As measured, ZnTe (F-43m) has a band gap of 2.25 eV (cubic, 300 K). With r2SCAN-L, we obtain for ZnTe [F-43m] a calculated energy gap of 1.61 eV.
With TM, we obtain for rhombohedral SrSnNb2O6 [R3m] (external pressure of 4 GPa) an electronic density of states near the Fermi level (within about 0.2 eV) of 0.177 states/eV per atom.
Calculations on Zn2CrO4 [C2/c] (on the lattice of Zn2WO4) with HSE yield a largest single-site spin moment (m_max) of 1.860 μB.
With r²SCAN, we obtain for monoclinic SrHg2Sn2 [C2/m] an unscreened free-carrier plasma energy ħω_p of 2.95 eV, a minimum principal-axis bare plasma energy ħω_p,min of 2.55 eV, a ħω of the lowest plasmon of 10.83 eV, a localised surface plasmon Q factor (−ε_1/ε_2) for 633 nm light of 0.14, a solar-weighted absorptance of an optically thick sample of 40 % and a visible light transmittance of a 10 nm film of 17 %.
Calculations on monoclinic Ba3In2As4 [C2/c] with r2SCAN+rVV10 yield an EFG V_zz (In) of 1.75 ×10²¹ V/m², a η_Q(In) of 0.89, a modulus of the indium nuclear quadrupole coupling e²Qq/h of 32.7 MHz and a highest ν_NQR(In) of 5.09 MHz.
Calculations on a complex of a Ge substitutional and a B substitutional (GeC–BC) in cubic diamond (C) with HSE yield a binding energy (Fermi level at the valence band maximum, energy cost of separating the pair) of 1.16 eV, a binding energy (Fermi level in the middle of the gap, energy cost of separating the pair) of -0.92 eV, a binding energy (Fermi level at the conduction band minimum, energy cost of separating the pair) of -0.92 eV and a binding energy (neutral defects, energy cost of separating the pair) of 0.66 eV.
Calculations on MgGaB4 [P6/mmm] with HSE yield a calculated energy gap of 0.00 eV.
With r²SCAN, we obtain for a random alloy of TiAl0.5Ga0.5 [P4/mmm] a mixing energy of -0.6 meV atom⁻¹, a ΔH_mix/[x(1 − x)] of -0.005 eV per shared site, a net spin magnetization of 0.00 Bohr magnetons per atom, a density of 5.08 g/cm3 and a relative volume deviation from Vegard's law of -0.1 %.